DFT-PBE gives NaLuCl<sub>4</sub> [P2/c, monoclinic] a net magnetization of 0.0 μ_B/atom. r2SCAN+rVV10 predicts that Nb<sub>4</sub>CoP [P4/mcc, tetragonal] has a net magnetization of 0.0 μ_B/atom. r2SCAN+rVV10 gives Li<sub>2</sub>YVN<sub>3</sub> [C2/m, monoclinic] a net magnetization of 0.0 μ_B/atom. DFT (r2SCAN) predicts that LaRh<sub>2</sub>Ge<sub>2</sub> [I4/mmm, tetragonal] has a net magnetization of 0.0 μ_B/atom. DFT (r2SCAN) predicts that RhSbO<sub>4</sub> [Cmmm, orthorhombic] has a net magnetization of 0.0 μ_B/atom. DFT (r2SCAN) gives Pd3GaAl5 [P3m1] a net magnetization of 0.0 μ_B/atom. r2SCAN+rVV10 gives alpha-NaFeO2-type KBiS<sub>2</sub> a net magnetization of 0.0 μ_B/atom. r2SCAN+rVV10 gives Cs<sub>2</sub>LiCrCl<sub>6</sub> [Fm-3m, cubic] a net magnetization of 0.0 μ_B/atom. DFT (r2SCAN) predicts that SnPO3F [P1] has a net magnetization of 0.0 μ_B/atom. DFT (r2SCAN) gives Sr<sub>2</sub>CoO<sub>4</sub> [P2<sub>1</sub>/m, monoclinic] a net magnetization of 0.0 μ_B/atom. DFT (r2SCAN) gives Cs<sub>2</sub>Cr<sub>3</sub>NpO<sub>12</sub> [R3, rhombohedral] (remark: the magnetic order is undecided) a net magnetization of 0.2 μ_B/atom. DFT (r2SCAN) gives Li6SrSi [R-3m] a net magnetization of 0.0 μ_B/atom. DFT (r2SCAN) predicts that BaCuGaH<sub>6</sub> [P3m1, trigonal] has a net magnetization of 0.0 μ_B/atom. DFT (r2SCAN) gives Ba<sub>2</sub>AsF [Pmmn, orthorhombic] a net magnetization of 0.0 μ_B/atom. DFT (r2SCAN) gives Ba<sub>4</sub>MgZr<sub>3</sub>O<sub>11</sub> [Amm2, orthorhombic] a net magnetization of 0.0 μ_B/atom. r2SCAN+rVV10 predicts that Rb<sub>2</sub>Hg(TeO<sub>3</sub>)<sub>2</sub> [R-3m, rhombohedral] has a net magnetization of 0.0 μ_B/atom. DFT (r2SCAN) gives Rb<sub>2</sub>AgAuC<sub>4</sub> [I4/mmm, tetragonal] a net magnetization of 0.0 μ_B/atom. r2SCAN+rVV10 gives cubic double perovskite Rb2NaBiF6 a net magnetization of 0.0 μ_B/atom. DFT (r2SCAN) gives Mo<sub>5</sub>SiB<sub>2</sub> [I4/mcm, tetragonal] a net magnetization of 0.0 μ_B/atom. DFT (r2SCAN) predicts that PrIr2P2 [P4/nmm, no. 129] (remark: 4f moments left out) has a net magnetization of 0.0 μ_B/atom. DFT (r2SCAN) predicts that KLiBeO2 [C2/c] has a net magnetization of 0.0 μ_B/atom. r2SCAN+rVV10 predicts that CsSeO<sub>2</sub>F [P2<sub>1</sub>/m, monoclinic] has a net magnetization of 0.0 μ_B/atom. DFT-PBE gives Pt<sub>3</sub>B<sub>2</sub> [R-3c, rhombohedral] a net magnetization of 0.0 μ_B/atom. r2SCAN+rVV10 gives HfBO [P-3m1, trigonal] a net magnetization of 0.0 μ_B/atom.